First-principles data

Task: estimate the r2SCAN+rVV10 result for Ba2Y3Te6 in C2/m.
Answer: Ba 5p orbital occupancy per atom 6.0, mean energy of the filled barium 5p states measured from the Fermi level -14.77 eV, Y 4d orbital occupancy per atom 1.9, Te 5s orbital occupancy per atom 1.7, mean energy of the filled tellurium 5s states measured from the Fermi level -11.92 eV and Te 5p orbital occupancy per atom 4.9

Task: estimate the r²SCAN result for ScIr₂Ga₄ in #166.
Answer: Ga 4p orbital occupancy per atom 2.1 and mean energy of the filled gallium 4p states measured from the Fermi level -3.82 eV

Task: estimate the r²SCAN result for Gd₃AgO₆ in #2.
Answer: Ag 4d orbital occupancy per atom 9.1, band center ε_4d − E_VBM of occupied Ag states -4.31 eV, Gd 5d orbital occupancy per atom 1.2, band center ε_5d − E_VBM of occupied Gd states -2.40 eV, Gd 4f orbital occupancy per atom 7.1 and band center ε_4f − E_VBM of occupied Gd states -2.20 eV

Q: What does r²SCAN give for Gd₂Nb₃Ge₄ in #62?
A: The Gd 5d orbital occupancy per atom is 2.3, the mean energy of the filled gadolinium 5d states measured from the Fermi level is -2.41 eV, the Gd 4f orbital occupancy per atom is 7.0, the mean energy of the filled gadolinium 4f states measured from the Fermi level is -4.84 eV, the Nb 4d orbital occupancy per atom is 4.3 and the mean energy of the filled niobium 4d states measured from the Fermi level is -1.98 eV.

Task: estimate the r2SCAN+rVV10 result for BaS₃ in #41.
Answer: Ba 5p orbital occupancy per atom 6.0, band center ε_5p − E_VBM of occupied Ba states -12.87 eV, S 3p orbital occupancy per atom 4.6 and band center ε_3p − E_VBM of occupied S states -3.54 eV

Task: estimate the r2SCAN+U result for Mn₂VO₆ in #136.
Answer: Mn 3d orbital occupancy per atom 4.7, band center ε_3d − E_VBM of occupied Mn states -4.90 eV, V 3d orbital occupancy per atom 2.9, band center ε_3d − E_VBM of occupied V states -3.59 eV, O 2p orbital occupancy per atom 4.9 and band center ε_2p − E_VBM of occupied O states -3.87 eV

Q: What does r²SCAN give for Eu₂TeF₂ in #139?
A: The Eu 5d orbital occupancy per atom is 1.0, the band center ε_5d − E_VBM of occupied Eu states is -5.66 eV, the Eu 4f orbital occupancy per atom is 7.0, the band center ε_4f − E_VBM of occupied Eu states is -0.14 eV, the Te 5s orbital occupancy per atom is 1.6 and the band center ε_5s − E_VBM of occupied Te states is -11.64 eV.

Task: estimate the r²SCAN result for CaLa₄Zn in #123.
Answer: La 5d orbital occupancy per atom 2.4, mean energy of the filled lanthanum 5d states measured from the Fermi level -0.91 eV, La 4f orbital occupancy per atom 0.1, mean energy of the filled lanthanum 4f states measured from the Fermi level -0.63 eV, Zn 3d orbital occupancy per atom 9.9 and mean energy of the filled zinc 3d states measured from the Fermi level -7.14 eV

Q: What does r2SCAN+rVV10 give for C14H10N2Se in C2/c?
A: The Se 4p orbital occupancy per atom is 3.7 and the band center ε_4p − E_VBM of occupied Se states is -2.56 eV.

Q: What does r²SCAN give for Fe₄Ir₅Ga in #123?
A: The Fe 3d orbital occupancy per atom is 6.4, the mean energy of the filled iron 3d states measured from the Fermi level is -4.30 eV, the Ir 5d orbital occupancy per atom is 8.1, the mean energy of the filled iridium 5d states measured from the Fermi level is -3.81 eV, the Ga 4s orbital occupancy per atom is 1.0 and the mean energy of the filled gallium 4s states measured from the Fermi level is -8.73 eV.

Task: estimate the r2SCAN+rVV10 result for PuBr₃ in #12.
Answer: Pu 6d orbital occupancy per atom 1.9, Pu 5f orbital occupancy per atom 5.2, band center ε_5f − E_VBM of occupied Pu states -0.91 eV, Br 4p orbital occupancy per atom 5.2 and band center ε_4p − E_VBM of occupied Br states -2.95 eV

Task: estimate the r2SCAN+rVV10 result for FePS₃ in #12.
Answer: Fe 3d orbital occupancy per atom 6.4, band center ε_3d − E_VBM of occupied Fe states -3.16 eV, P 3p orbital occupancy per atom 2.9, S 3p orbital occupancy per atom 4.6 and band center ε_3p − E_VBM of occupied S states -3.75 eV